Computed values

MACE-MPA-0 (machine-learned potential) gives SrCaSc2Sb2O2 in Pmm2 a unit cell volume of 199.9 Å³ and a number of atoms in the cell of 8. MACE-MPA-0 (machine-learned potential) gives TiNbMo2 in C2/m a unit cell volume of 131.5 Å³, a number of atoms in the cell of 8 and a volume per atom of 16.43 Å³. r²SCAN gives ZrMnGe in P4/nmm a unit cell volume of 104.7 Å³ and a number of formula units Z of 2. r²SCAN gives Mn2AlB in P6_3/mmc a unit cell volume (8 atoms) of 97.04 Å³.